B$_6$Ba (space group Pm$\bar{3}$m)
functional: r²SCAN
quasi-static Q$_{LSPR}$ (−ε$_1$/ε$_2$) at 555 nm: 0.00
spectral reflectance at 555 nm: 31 %
visible light transmittance of a film 10 nm thick: 55 %
variation of reflectance R with polarisation at 555 nm: 0 points